Simulation summary

Cu4NiRu [P4/mmm] by SevenNet-l3i5 (machine-learned potential) (remark: without LO-TO splitting) => top optical phonon 267 cm⁻¹